Simulation summary

Q: What does PET-OMat-S (machine-learned potential) give for MgCoAs (space group Pnma)?
A: The volume of the conventional unit cell is 178.1 Å³ and the number of formula units Z is 4.

Task: estimate the DFT (PBEsol) result for InSiO<sub>3</sub> (space group #162).
Answer: volume of the unit cell 133.5 Å³ and number of formula units Z 2

Q: What does DFT (r2SCAN) give for Fe<sub>4</sub>Rb<sub>3</sub>F<sub>13</sub> (space group #139)?
A: The unit-cell volume (40 atoms) is 557.2 Å³ and the volume per atom is 13.93 Å³.

Task: estimate the DFT (r2SCAN) result for TcSnBi<sub>14</sub>As<sub>8</sub>S<sub>12</sub> (space group #6).
Answer: unit cell volume (Z = 1) 967.0 Å³

Task: estimate the rVV10 result for TiZrHf<sub>2</sub>Se<sub>8</sub> (space group #12).
Answer: unit cell volume 602.1 Å³ and number of formula units Z 2

Task: estimate the DFT (LDA) result for Co<sub>4</sub>MgCa (space group #216).
Answer: unit cell volume 319.0 Å³ and number of formula units Z 4

Task: estimate the DFT (r2SCAN) result for TiGa<sub>2</sub>BaO<sub>6</sub> (space group #146).
Answer: conventional cell volume (hexagonal axes, 90 atoms) 1246 Å³ and volume per atom 13.84 Å³

Q: What does hybrid DFT (HSE06) give for 8H-ZnS (space group P63mc)?
A: The unit-cell volume (16 atoms) is 319.0 Å³.